First-principles data

tetragonal CaNiBN (space group P4/nmm) by r²SCAN → unit cell volume 93.20 Å³, number of formula units Z 2